Within vdW-DF3-opt2, Ba2CdH6 [Fm-3m] is found to have a single-crystal elastic constant C44 of 26.36 GPa, a Hill-averaged Poisson ratio of 0.224, a vL (polycrystal) of 3.847 km/s, a speed of sound (shear waves, polycrystal) of 2.295 km/s and a θD^el of 307.7 K. Within PET-OMat-S (machine-learned potential), Ga3B4P7 [I-4m2] is found to have a single-crystal elastic constant C44 of 94.68 GPa, a Hill-averaged Poisson ratio of 0.217 and an empirical Vickers hardness estimate of 12.08 GPa. Within GGA-PBEsol, Ca3NiAl3Si2 [P-62m] is found to have a single-crystal elastic constant C44 of 72.81 GPa, a Hill-averaged Poisson ratio of 0.206, a vL (polycrystal) of 6.891 km/s, a speed of sound (shear waves, polycrystal) of 4.192 km/s and a θD^el of 516.2 K. MnMoNi2 [I4/mmm] was studied in MACE-MPA-0 (machine-learned potential), where its single-crystal elastic constant C44 equals 124.0 GPa, its Hill-averaged Poisson ratio equals 0.286, its vL (polycrystal) equals 5.791 km/s, its speed of sound (shear waves, polycrystal) equals 3.172 km/s and its θD^el equals 456.8 K. CrPt6Y [P4/mmm] was studied in PET-OMat-S (machine-learned potential), where its single-crystal elastic constant C44 equals 90.46 GPa, its Hill-averaged Poisson ratio equals 0.319, its vL (polycrystal) equals 4.035 km/s, its speed of sound (shear waves, polycrystal) equals 2.083 km/s and its θD^el equals 274.0 K. Co2CuNiZr8 [P422] was studied in PET-OMat-S (machine-learned potential), where its single-crystal elastic constant C44 equals 27.61 GPa, its Hill-averaged Poisson ratio equals 0.420, its vL (polycrystal) equals 4.200 km/s, its speed of sound (shear waves, polycrystal) equals 1.562 km/s and its θD^el equals 199.4 K. FeO4Rb3 [I4/mmm] was studied in MACE-MPA-0 (machine-learned potential), where its single-crystal elastic constant C44 equals 10.90 GPa, its Hill-averaged Poisson ratio equals 0.254, its vL (polycrystal) equals 3.587 km/s, its speed of sound (shear waves, polycrystal) equals 2.060 km/s and its θD^el equals 249.0 K.